* Mo1 Ta1 W6 (space group R-3m, No. 166): LAK cell volume V (hexagonal axes, 24 atoms) 394.8 Å³, volume per atom 16.45 Å³
* Ca1 Co4 Ge4 La1 (space group P4/mmm, No. 123): HSE unit cell volume (Z = 1) 163.3 Å³, volume per atom 16.33 Å³
* Al1 Cu1 Mg2 S4 (space group I-42m, No. 121): r²SCAN conventional cell volume 327.4 Å³, number of atoms in the cell 16
* Cs1 O3 Pa1 (space group Pm-3m, No. 221): r²SCAN unit cell volume (5 atoms) 86.95 Å³, volume per atom 17.39 Å³
* Co1 Pd1 Si2 (space group P21, No. 4): PET-OMat-S (machine-learned potential) unit-cell volume (8 atoms) 100.7 Å³
* Ag2 In1 Zr1 (space group P4mm, No. 99): LDA unit cell volume (4 atoms) 73.55 Å³, volume per atom 18.39 Å³
* Cu3 Ga1 Li1 Ni3 (space group Amm2, No. 38): MACE-MPA-0 (machine-learned potential) cell volume 187.6 Å³, number of formula units Z 2
* cubic SrTaO3: r²SCAN conventional cell volume 65.50 Å³, number of atoms in the cell 5
* Cu2 Ge1 Mg1 Se4 (space group Pmn21, No. 31): r2SCAN+rVV10 unit-cell volume 357.4 Å³, number of atoms in the cell 16
* Ag1 Cu1 Sc2 (space group P4/mmm, No. 123): LDA cell volume V 69.32 Å³, number of atoms in the cell 4
* wurtzite ZnO (space group P63mc): r²SCAN conventional cell volume 47.24 Å³, number of atoms in the cell 4
* Fe3 Mn5 (space group I4/mmm, No. 139): GGA-PBEsol (remark: doubtful) volume of the unit cell (16 atoms) 162.3 Å³
* dimagnesium iron hexahydride (Mg2FeH6) (space group Fm-3m, No. 225): MACE-MPA-0 (machine-learned potential) unit cell volume 259.3 Å³, number of atoms in the cell 36, volume per atom 7.203 Å³
* Fe7 Ta1 Zr1 (space group Cm, No. 8): MACE-MPA-0 (machine-learned potential) cell volume (18 atoms) 239.5 Å³
* germanium-III: r²SCAN unit cell volume (12 atoms) 251.2 Å³
* Cs1 N4 O2 Pa3 (space group C2/m, No. 12): r2SCAN+rVV10 conventional cell volume 712.4 Å³, number of atoms in the cell 40
* scandium orthoaluminate (ScAlO3) (space group R3c, No. 161): AM05 cell volume V (hexagonal axes, 30 atoms) 293.2 Å³
* Ta2W2Ir (space group I4/mmm): HISS volume of the unit cell (10 atoms) 162.2 Å³
* Al1 Cu1 Hf2 (space group Pmmm, No. 47): r²SCAN volume of the unit cell (Z = 1) 70.31 Å³
* Al2 Cu2 Pd1 Pt1 Ti2 (space group P-4m2, No. 115): SevenNet-0 (machine-learned potential) (remark: doubtful: it relaxed to a cell whose proportions differ from the given one's by over 8%) cell volume V (8 atoms) 115.1 Å³
* Ca3Cr2Si3O12 (space group Ia-3d): revPBE+D3 cell volume 1739 Å³, number of formula units Z 8, volume per atom 10.87 Å³
* yttrium sulphate (Y2(SO4)3) (space group C222, No. 21): r²SCAN unit-cell volume 499.5 Å³, number of atoms in the cell 34
* rock-salt titanium(III) nitride: optB88-vdW unit cell volume 76.40 Å³, number of atoms in the cell 8
* beta-cristobalite silicon(IV) oxide (space group I-42d, No. 122): revPBE+D3(BJ) cell volume V (Z = 4) 167.2 Å³, volume per atom 13.93 Å³
* Ge1 O4 Si1 (space group C2, No. 5): rigid-ion Morse (force field) unit cell volume 423.1 Å³, number of atoms in the cell 24
* In2 Sb1 Te1 (space group P4/mmm, No. 123): r2SCAN+rVV10 conventional cell volume 114.0 Å³, number of atoms in the cell 4
* C11H15N3O6S (space group P21): r2SCAN+rVV10 unit cell volume (Z = 2) 637.9 Å³, volume per atom 8.860 Å³
* Mo1 O4 Pb2 (space group P21/c, No. 14): r2SCAN+U unit cell volume 219.4 Å³, number of formula units Z 2
* NaSrZnBi (space group Imm2): r2SCANh+SOC unit cell volume (8 atoms) 237.7 Å³
* Br2 Sr2 Te1 (space group P-3m1, No. 164): PET-MAD-S 1.6 (machine-learned potential) volume of the unit cell 183.4 Å³, number of atoms in the cell 5
* S4 Sc2 Sr1 (space group Cmcm, No. 63): HSE conventional cell volume 605.9 Å³, number of atoms in the cell 28, volume per atom 21.64 Å³
* MnFePdNi5 (space group Amm2): MACE-MPA-0 (machine-learned potential) volume of the conventional unit cell 191.4 Å³, number of formula units Z 2